DFT results

## Ti6CSe2 in C2/m, monoclinic
r²SCAN results
compression modulus: 147 GPa